Calculated properties

r²SCAN run on TlSbS2 (thallium antimony sulfide) (P2_1/c, no. 14) finished: volume of the unit cell (16 atoms) = 437.0 Å³
PBE run on LaSi2 (P4332) finished: volume of the unit cell = 267.1 Å³, number of atoms in the cell = 12
r²SCAN run on GaSn4Bi (P-3m1, no. 164) finished: volume of the unit cell (Z = 2) = 413.4 Å³
HSE06 run on Au2Zn (C2/m, no. 12) finished: volume of the unit cell = 98.58 Å³, number of formula units Z = 2, volume per atom = 16.43 Å³
r2SCAN+D3(BJ) run on LiH4AsCO3 (P2_1/c, no. 14) finished: volume of the unit cell (Z = 4) = 413.5 Å³
r2SCAN+rVV10 run on Li2NpBr6 (P-31c, no. 163) finished: volume of the unit cell = 506.5 Å³, number of atoms in the cell = 18
PET-OMat-S (machine-learned potential) run on HfCr2N3 (I4/mmm) finished: volume of the unit cell = 120.5 Å³, number of formula units Z = 2
r²SCAN run on Mn5Ge2 (C2/c, no. 15) finished: volume of the unit cell (Z = 4) = 413.7 Å³